Ta14Ni (#136) by DFT-r2SCAN -> conventional cell volume (30 atoms) 535.8 Å³
ScVGaAs (Pmn21) by DFT-PBEsol -> conventional cell volume 128.9 Å³, number of formula units Z 2